compound; space group; case; measured; functional; remark; result
TiSn4S9Se; Cm; sheet, 1 layer; -; r2SCAN+D3(BJ); -; cleaving energy 0.3 J m⁻²
In3PSe2Te2Zn; P1, no. 1; -; -; r²SCAN; -; "reciprocal of the direction-averaged inverse hole effective mass 0.239 mₑ; maximum phonon frequency at Γ (simulation cell) 322.9 1/cm; formation energy referenced to the P1 phases of ZnIn3PTe4 and ZnIn3PSe4 7.261 meV/atom"
hexagonal GaTe; P63/mmc; -; GaTe (monoclinic, C2/m): density = 5.44 g/cm³; r2SCAN+rVV10; -; "crystal density 5.38 g cm⁻³; decomposition energy (negative if stable) -83 meV/atom; cohesive energy E_c 3.18 eV per atom"
BaWS4; I41/a; -; -; r2SCAN+rVV10; -; "electron effective mass in the ab plane 1.4 mₑ; effective electron mass in the c direction 2.8 mₑ"
Fm-3m Ir(110) on F-43m BP(110); -; -; -; r2SCAN+rVV10; -; "smallest cross-interface atomic separation 2.01 Å; interfacial dipole shift -0.552 eV"
As3Be2PSi2; C2, no. 5; temperature: 300, mass of: Be, mass: 65.4; -; Boltzmann equation in the hybrid HSE06, with Be's mass set to 65.4; -; "average lattice thermal conductivity at 300 K from the Boltzmann transport equation (HSE06, mass of one element changed) 40.00 W/m·K; largest principal value of the HSE06 BTE lattice thermal conductivity tensor at 300 K after mass substitution on one element 40.71 W/m·K; HSE06 Boltzmann-transport lattice thermal conductivity κ_l along the poorest-conducting direction at 300 K after mass substitution on one element 38.89 W/m·K; HSE06 BTE anisotropy factor of κ_lat (max/min over directions) at T = 300 K with the mass of one atomic species changed 1.05; average isotopically pure lattice thermal conductivity at 300 K (BTE, HSE06, atomic mass of one element changed) 40.11 W/m·K; mean relative phonon linewidth at 300 K (BTE, HSE06, one element's mass changed) 0.38 %"
N3SrW; P1, no. 1; temp. 300 K; -; r²SCAN; -; "lattice thermal conductivity 6.9 W/m·K; κ_lat without phonon-isotope scattering 7.0 W/m·K; lattice thermal conductivity at a grain size of 100 nm 4.7 W/m·K; phonon thermal diffusivity 3.2 mm²/s; constant-volume volumetric heat capacity ρc_v 2.15 MJ/(m³ K); mode-heat-capacity-weighted average anharmonic linewidth as a percentage of frequency 1.4"
B2CaH16N4; C2/m, no. 12; -; -; r2SCAN+rVV10; -; "energy above the convex hull 180 meV/atom; cohesive energy E_c 3.40 eV per atom; crystal density 1.24 g cm⁻³"
B2IrO6Rh; R-3, no. 148; -; -; r²SCAN; -; effective mass of electrons 3.30 mₑ
Nb3O8Rb; P2_1/m, no. 11; temperature: 300; -; Boltzmann equation in r2SCAN; relaxed again to a volume 8% smaller than its try's; "avg. lattice thermal conductivity (LTC) at 300 K with the r2SCAN meta-GGA 1.24 W/m·K; κ_lat along the lowest-conductivity axis (T = 300 K, BTE, r²SCAN) 0.58 W/m·K; κ_L,max/κ_L,min at 300 K (r2SCAN, BTE) 3.10; average phonon linewidth-to-frequency ratio at 300 K from the Boltzmann transport equation with r2SCAN 3.56 %; wave-like tunneling fraction of the lattice thermal conductivity at 300 K from the Boltzmann transport equation with r2SCAN 25.22 %"
Cu5La2Pd5; Pmmm, no. 47; -; -; r²SCAN; -; bulk resistivity times mean free path along the axis where the product is largest 25.8 ×10⁻¹⁶ Ω m²
Bi2O5Ti; Cmc2_1, no. 36; -; -; G0W0 with spin-orbit coupling; -; calculated band-gap energy 3.9 eV
S6Y3Zr; R-3, no. 148; -; -; r²SCAN; -; m(Y) 0.03 μB
WRe2Ge; Fm-3m; -; -; r²SCAN; -; "crystal density 17.65 g cm⁻³; decomposition energy (negative if stable) 249 meV/atom; cohesive energy E_c 6.49 eV per atom; DOS at E_F 0.47 per eV per atom"
HfO7Si2Sn; C2, no. 5; Si vacancy, growth conditions giving the lowest defect formation energy; -; r2SCAN with HSE06 band edges; -; "energy of formation for net charge -2 with the electron chemical potential at the VBM 6.50 eV; energy of formation for net charge -3 with the electron chemical potential at the VBM 8.27 eV; energy of formation for net charge -4 with the electron chemical potential at the VBM 10.14 eV"
BaHfS4; C2/c, no. 15; -; -; GGA-PBEsol; -; enthalpy of formation -1.4 eV per atom
Ag6AlIn; R-3, no. 148; Mg substituting for In, 1/4 substitution; -; HSE; doubtful; ΔE_sub -0.2 eV
Pm-3m SrMg(100) on Pnma MoO3(100); -; -; -; r2SCAN+rVV10; -; "smallest cross-interface atomic separation 1.91 Å; interfacial dipole shift -3.68 eV"
Au2CdGeS3Te; Cm, no. 8; -; -; PET-OMat-S (machine-learned potential); -; bulk modulus B_0 25 GPa
F9NaNp2; Pnma, no. 62; -; -; r²SCAN; -; "Np spin moment magnitude (with SOC) 2.50 μB; total m_s (with SOC) 5.74 μB per formula unit"
S5TeVW2; P3m1, no. 156; -; -; rVV10; -; net magnetization 0.1 Bohr magnetons per atom
Cu2NaS4V; P-42m, no. 111; -; -; HSE; -; calculated band-gap energy 2.0 eV
Ga2Sc2AlN5; R3m; -; -; PET-OMat-S (machine-learned potential); -; enthalpy of formation -1.0 eV per atom
Sr3C14O3; P-1; -; -; r2SCAN+rVV10; -; net magnetization 0.0 Bohr magnetons per atom